Calculated properties

PET-MAD-S 1.6 (machine-learned potential) gives BaMg2Ag2 (space group I4/mmm) a cell volume V of 264.1 Å³ and a number of formula units Z of 2.
N12 predicts that Sc5Ir6Al (space group Immm) has a cell volume V of 376.4 Å³, a number of formula units Z of 2 and a volume per atom of 15.68 Å³.